| formula | space group | case | method | result |
|---|---|---|---|---|
| M'-type TmTaO₄ | - | absolute temperature 600 K | DFT (r2SCAN) | size of cubic forces relative to harmonic forces in per cent for classical thermal motion 19; four-phonon percentage of the total scattering rate of heat-carrying phonons 10; percentage contribution of tunneling to thermal conductivity 16 |
| Gd2 Hf2 O5 S2 | I4/mmm | absolute temperature 300 K | DFT (r2SCAN) | size of cubic forces relative to harmonic forces in per cent for classical thermal motion 14; four-phonon percentage of the total scattering rate of heat-carrying phonons 6; percentage contribution of tunneling to thermal conductivity 4 |
| ordered Mg₀.₂Zn₀.₈S | P3m1 | absolute temperature 300 K | DFT (r2SCAN) | size of cubic forces relative to harmonic forces in per cent for classical thermal motion 21; four-phonon percentage of the total scattering rate of heat-carrying phonons 12 |
| Cl3 Cr1 | C2/m | absolute temperature 300 K | r²SCAN+U+rVV10 | size of cubic forces relative to harmonic forces in per cent for classical thermal motion 16; four-phonon percentage of the total scattering rate of heat-carrying phonons 8; percentage contribution of tunneling to thermal conductivity 2 |
| Gd2 O14 S2 Te2 Zn1 | P-1 | absolute temperature 300 K | DFT (r2SCAN) | size of cubic forces relative to harmonic forces in per cent for classical thermal motion 13 |
| FeAlTeO6 | P-31c | at 300 K | r²SCAN+U | size of cubic forces relative to harmonic forces in per cent for classical thermal motion 12; four-phonon percentage of the total scattering rate of heat-carrying phonons 3; percentage contribution of tunneling to thermal conductivity 3 |
| NaHF2 | R-3m | at 300 K | DFT (r2SCAN) | size of cubic forces relative to harmonic forces in per cent for classical thermal motion 26 |
| I3 Na1 O8 | P-4 | absolute temperature 300 K | DFT (r2SCAN) | size of cubic forces relative to harmonic forces in per cent for classical thermal motion 16; four-phonon percentage of the total scattering rate of heat-carrying phonons 15; percentage contribution of tunneling to thermal conductivity 39 |
| Be3P2 | P42/nmc | at 600 K | DFT (r2SCAN) | size of cubic forces relative to harmonic forces in per cent for classical thermal motion 29; four-phonon percentage of the total scattering rate of heat-carrying phonons 14; percentage contribution of tunneling to thermal conductivity 15 |
| La1 O6 Sc1 Te1 | P-31c | absolute temperature 300 K | DFT (r2SCAN) | size of cubic forces relative to harmonic forces in per cent for classical thermal motion 14; four-phonon percentage of the total scattering rate of heat-carrying phonons 4; percentage contribution of tunneling to thermal conductivity 5 |
| ScVCo2Sb2 | Pmn21 | at 600 K | DFT (r2SCAN) | size of cubic forces relative to harmonic forces in per cent for classical thermal motion 19; four-phonon percentage of the total scattering rate of heat-carrying phonons 7; percentage contribution of tunneling to thermal conductivity 5 |
| Cd1 Na1 Sb1 | Pnma | absolute temperature 300 K | r²SCAN+rVV10 | size of cubic forces relative to harmonic forces in per cent for classical thermal motion 28; four-phonon percentage of the total scattering rate of heat-carrying phonons 11; percentage contribution of tunneling to thermal conductivity 14 |